Computed values

Crystal  Symmetry  Method  Lowest Eu²⁺ 4f–5d absorption energy [eV]  Spectral position of the Eu(II) 5d-4f emission [eV]
ordered Na0.5Li0.5I0.5Br0.5  P3m1, #156  r2SCAN+U ΔSCF, scaled to measurement  3.13  2.96